Simulation summary

[HSE06+SOC] junction between In0.5Ga0.5As0.1875P0.375Sb0.4375 and In0.8125Al0.1875As0.6875P0.3125 (substrate: In0.4375Ga0.5625As(001)): calculated band gap of In0.8125Al0.1875As0.6875P0.3125 = 1.051 eV